Simulation summary

Crystal  Space group  Functional  Remark  Result
monoclinic LiSbBr4  P2/m  r²SCAN+rVV10  -  average Bader charge of Li 0.91 e; average Bader charge of Sb 1.41 e; average Bader charge of Br -0.58 e
tetragonal TiTe  I41md  DFT (r2SCAN)  metallic, and in good metals electrons carry most of the heat  ratio of bulk modulus to shear modulus 1.62; P-wave velocity V_P 5.05 km/s; speed of sound (transverse waves) 2.94 km/s; mean sound speed 3.26 km/s; T_Debye 351 K; minimum lattice thermal conductivity 0.79 W/(m K)